{"formula": "Nb2O5", "sg": "Pbam, no. 55", "xc": "DFT (r2SCAN)", "unit cell volume (14 atoms) [Å³]": 172.5, "volume per atom [Å³]": 12.32}
{"formula": "Hf3As4", "sg": "C2/m, no. 12", "xc": "SOGGA11", "cell volume [Å³]": 321.6, "number of formula units Z": 2, "volume per atom [Å³]": 22.97}
{"formula": "SnSi5C6", "sg": "P-4m2, no. 115", "xc": "GFN1-xTB (tight binding)", "cell volume V (Z = 1) [Å³]": 139.1}
{"formula": "Cu2IrZn", "sg": "P4/mmm", "xc": "PET-OMAD-S (machine-learned potential)", "conventional cell volume (4 atoms) [Å³]": 49.77, "volume per atom [Å³]": 12.44}
{"formula": "CaSc2Ru", "sg": "P4/mmm, no. 123", "xc": "DFT (r2SCAN)", "unit cell volume [Å³]": 96.23, "number of atoms in the cell": 4}
{"formula": "MnCo", "sg": "Pm-3m", "xc": "DFT (r2SCAN)", "cell volume [Å³]": 22.93, "number of atoms in the cell": 2, "volume per atom [Å³]": 11.46}
{"formula": "B2NAs", "sg": "P-6m2", "xc": "rev-vdW-DF2", "conventional cell volume (4 atoms) [Å³]": 58.42}
{"formula": "Nb3HC2O", "sg": "P-3m1, no. 164", "xc": "DFT (r2SCAN)", "unit-cell volume (Z = 2) [Å³]": 153.3}
{"formula": "B2 ZrRu", "sg": "Pm-3m, no. 221", "xc": "RPBE", "cell volume V [Å³]": 35.47, "number of formula units Z": 1}
{"formula": "V4Mo", "sg": "R-3m, no. 166", "xc": "TM", "unit cell volume (hexagonal axes) [Å³]": 206.0, "number of formula units Z": 3}
{"formula": "Sc4InN5", "sg": "C2/m, no. 12", "xc": "MACE-MPA-0 (machine-learned potential)", "unit cell volume [Å³]": 234.5, "number of formula units Z": 2}
{"formula": "ZnTe", "xc": "r2SCAN+rVV10", "volume of the unit cell [Å³]": 225.0, "number of atoms in the cell": 8, "volume per atom [Å³]": 28.12}
{"formula": "KAg2MoCl8", "sg": "P-1, no. 2", "xc": "r2SCAN+U+rVV10", "unit-cell volume (12 atoms) [Å³]": 294.6}
{"formula": "TaVS5", "sg": "I4mm, no. 107", "xc": "DFT-PBEsol", "unit cell volume (14 atoms) [Å³]": 432.3}
{"formula": "Mn4Rh3Pd2Hg3", "sg": "Pmmm, no. 47", "xc": "DFT (r2SCAN)", "cell volume [Å³]": 198.2, "number of formula units Z": 1}
{"formula": "In5Sn2", "sg": "C2/m, no. 12", "xc": "MACE-MPA-0 (machine-learned potential)", "remark": "doubtful: it relaxed to a cell whose proportions differ from the given one's by over 8%", "conventional cell volume [Å³]": 383.5, "number of atoms in the cell": 14}
{"formula": "CsCuWSe4", "sg": "I-4, no. 82", "xc": "r2SCAN+rVV10", "conventional cell volume [Å³]": 402.4, "number of atoms in the cell": 14, "volume per atom [Å³]": 28.74}
{"formula": "MoRuAg", "sg": "I4mm", "xc": "LAK", "cell volume (Z = 2) [Å³]": 102.1}
{"formula": "L12 ScAl3", "sg": "Pm-3m", "xc": "DFT (r2SCAN)", "cell volume V [Å³]": 68.24, "number of formula units Z": 1}
{"formula": "Ru3Pt", "sg": "Pmm2, no. 25", "xc": "DFT (LDA)", "cell volume (4 atoms) [Å³]": 54.01, "volume per atom [Å³]": 13.50}
{"formula": "stannite-type Cu2FeGeS4", "xc": "r2SCAN+U", "unit cell volume (Z = 2) [Å³]": 298.7, "volume per atom [Å³]": 18.67}
{"formula": "Cs2WOCl5", "sg": "I4mm", "xc": "DFT (r2SCAN)", "cell volume V (18 atoms) [Å³]": 538.5}
{"formula": "In2BiSe2S2", "sg": "Imma, no. 74", "xc": "SevenNet-0 (machine-learned potential)", "conventional cell volume [Å³]": 794.9, "number of atoms in the cell": 28}
{"formula": "WCrSb2Cl2", "sg": "P-6m2, no. 187", "xc": "rev-vdW-DF2", "cell volume V [Å³]": 133.7, "number of formula units Z": 1, "volume per atom [Å³]": 22.29}